Simulation summary

DFT-HSE06 run on MnPdPtO6 [#163], AFM stacking of FM (0001) layers (remark: doubtful: it includes the strain energy of another functional's geometry) finished: ΔE vs. FM start = 0.45 meV per Mn atom